Formula; Symmetry; Method; Share of the positive part of the expansion at 300 K that modes with a negative Grüneisen parameter cancel, by r2SCAN+U [%]; Mean linear thermal expansion at 300 K in the full quasi-harmonic approximation by r2SCAN+U [10⁻⁶/K]
Cr2TiO5; Cmcm; r2SCAN+U; 4; 4.9